At the LDA level, Hf3TiO8 [Immm] shows a unit cell volume (24 atoms) of 275.0 Å³.

At the PET-OMat-S (machine-learned potential) level, Al2Ga2P3Sb [C2, no. 5] shows a unit cell volume of 365.9 Å³ and a number of formula units Z of 2.

At the SevenNet-0 (machine-learned potential) level, Bi4O4Se3 [Amm2, no. 38] shows a unit cell volume of 446.4 Å³, a number of atoms in the cell of 22 and a volume per atom of 20.29 Å³.

According to r2SCAN, CuPdSr [Pnma, no. 62] has a unit cell volume (Z = 4) of 254.0 Å³.

According to r2SCAN, Y3RhGa5 [P-62m] has a unit cell volume (9 atoms) of 176.6 Å³.

According to HSE12s, HfP2Ti2Zr [I4mm, no. 107] has a unit cell volume (12 atoms) of 193.3 Å³ and a volume per atom of 16.10 Å³.

At the PBEsol level, Cd2HgIn3S3Sb3 [Cm, no. 8] shows a unit cell volume of 718.1 Å³, a number of atoms in the cell of 24 and a volume per atom of 29.92 Å³.

At the PET-OMAD-S (machine-learned potential) level, CsCl-type GaIr shows a unit cell volume of 27.52 Å³ and a number of atoms in the cell of 2.

At the r2SCAN level, Er2Ir15Ta3 [P4/mmm, no. 123] shows a unit cell volume of 306.0 Å³ and a number of atoms in the cell of 20.

At the HSE06 level, CaCu2Ga2Sc [P-3m1, no. 164] shows a unit cell volume (Z = 1) of 113.9 Å³ and a volume per atom of 18.98 Å³.

At the PBEsol level, Pb3S4Sn [C2/m, no. 12] shows a unit cell volume (Z = 2) of 402.1 Å³.

According to r²SCAN+D3(BJ), CH4N2Se [Pmc2_1, no. 26] has a unit cell volume (32 atoms) of 372.7 Å³.

At the r²SCAN+U+rVV10 level, delafossite copper indium oxide [R-3m, no. 166] shows a unit cell volume (hexagonal axes) of 162.7 Å³ and a number of atoms in the cell of 12.

According to HSE06, CeP4Rh4Y3 [C2, no. 5] has a unit cell volume of 440.2 Å³, a number of atoms in the cell of 24 and a volume per atom of 18.34 Å³.

According to r²SCAN+rVV10, S3Te2 [P1, no. 1] has a unit cell volume (Z = 14) of 2078 Å³.

At the rev-vdW-DF2 level, CdO2Sn [P4/nmm, no. 129] shows a unit cell volume of 131.6 Å³ and a number of atoms in the cell of 8.

At the PBE level, BaCr2F7 [Imma, no. 74] shows a unit cell volume (40 atoms) of 668.8 Å³.

According to GFN1-xTB (tight binding), boron nitride [P-6m2, no. 187] has a unit cell volume of 36.99 Å³ and a number of atoms in the cell of 4.

At the HSE06 level, BNb2 [R3m, no. 160] shows a unit cell volume (hexagonal axes) of 253.9 Å³, a number of atoms in the cell of 18 and a volume per atom of 14.11 Å³.

At the r2SCAN level, Hf2Ni2Ir2ZnAl [P-4m2] shows a unit cell volume (Z = 1) of 118.2 Å³.

According to PBEsol, Hf3In6Rh4Sc3 [Amm2, no. 38] has a unit cell volume (Z = 2) of 613.6 Å³ and a volume per atom of 19.17 Å³.

At the PET-OMAD-S (machine-learned potential) level, Ba2BN2I [R-3m] shows a unit cell volume (hexagonal axes, 18 atoms) of 475.9 Å³.

According to r²SCAN+rVV10, Br6CoK2Li [P-3m1, no. 164] has a unit cell volume of 273.6 Å³ and a number of formula units Z of 1.

At the PBE level, HfS4Zr [P-4m2, no. 115] shows a unit cell volume (6 atoms) of 123.9 Å³.